[HSE06] rhombohedral Y6MoO12 in R-3, no. 148, H(i) (remark: further charges may be stable): (0/1+) defect level above the top of the valence band = 2.92 eV, (0/1+) defect level below the bottom of the conduction band = 0.93 eV
[r²SCAN] orthorhombic BaCuScTe3 in Cmcm, no. 63: modulus of elasticity in shear = 23 GPa, modulus of elasticity in tension = 59 GPa
[r2SCAN + spin-orbit coupling] SrIrIn4 in Pmma (remark: The undoped crystal's own electrons and holes change the coefficient by 10 μV/K or more up to 10²¹ per cm³ at 300 K, up to 10²¹ at 600 K and up to 10²¹ at 900 K, and the second set's often at heavier doping and lower temperature too. Those values hang on the overlap, and on giving electrons and holes the same relaxation time. HSE06 gives these bands no gap): undoped electrical conductivity over relaxation time along the c axis at 300 K = 170 ×10¹⁸ per Ω m s, undoped electrical conductivity over relaxation time along the c axis at 600 K = 170 ×10¹⁸ per Ω m s, undoped electrical conductivity over relaxation time along the c axis at 900 K = 170 ×10¹⁸ per Ω m s
[r2SCAN+rVV10 with HSE06 band edges] hexagonal Mg(0001) on an orthorhombic Cu2ZnSiS4(010) substrate (remark: this method failed a lab check: a barrier's change between two metals on one substrate): n-SBH = 0.980 eV, p-SBH = 1.72 eV